At the r2SCAN-L level, IrRe3 (Pm-3m, cubic) shows a volume of the conventional unit cell (4 atoms) of 58.84 Å³.
At the GGA-PBEsol level, ZnAl2Se4 (I-42m) shows a unit-cell volume of 326.9 Å³ and a number of formula units Z of 2.
According to r²SCAN, LaIrTe (Pnma, orthorhombic) has a volume of the unit cell (Z = 4) of 297.2 Å³.
According to HSE, IrMo4Al5 (P4/mmm, tetragonal) has a unit cell volume (10 atoms) of 148.4 Å³.
At the r2SCAN+D3(BJ) level, NaZrO3 (C2/m, monoclinic) shows a unit cell volume of 262.7 Å³, a number of formula units Z of 4 and a volume per atom of 13.14 Å³.
According to r2SCAN+U, CoMnO2 (P21/c, monoclinic) has a conventional cell volume of 211.5 Å³ and a number of formula units Z of 4.
At the MACE-MPA-0+D3(BJ) (machine-learned potential) level, GaAl4As4Sb (Cm, monoclinic) shows a unit cell volume (20 atoms) of 476.1 Å³.
At the HSE level, In2ZnSnSe4 (I-42m, tetragonal) shows a volume of the conventional unit cell (Z = 2) of 435.9 Å³ and a volume per atom of 27.24 Å³.
At the r²SCAN level, NpSbO (P4/nmm) shows a volume of the conventional unit cell of 131.0 Å³ and a number of atoms in the cell of 6.
At the EAM (force field) level, MoW6Al (R-3m) shows a cell volume (hexagonal axes) of 390.6 Å³ and a number of atoms in the cell of 24.
According to PET-OMat-S (machine-learned potential), PbSi7 (Cm, monoclinic) has a volume of the unit cell of 359.7 Å³ and a number of atoms in the cell of 16.
According to GGA-PBEsol, Sr4CuCoN4 (C2/m, monoclinic) has a conventional cell volume (Z = 2) of 352.8 Å³.
At the SevenNet-l3i5 (machine-learned potential) level, PdCo3GeSi3 (Pm, monoclinic) shows a cell volume of 103.4 Å³ and a number of formula units Z of 1.
According to rVV10, C3H3BrN2S3 (P21/m) has a cell volume (24 atoms) of 383.8 Å³ and a volume per atom of 15.99 Å³.
According to EAM (force field), Co5Ni4Cu3 (Cm, monoclinic) has a conventional cell volume of 270.2 Å³ and a number of formula units Z of 2.
According to HSE, Sr4HfPbO8 (P2/m, monoclinic) has a unit cell volume of 212.5 Å³, a number of formula units Z of 1 and a volume per atom of 15.18 Å³.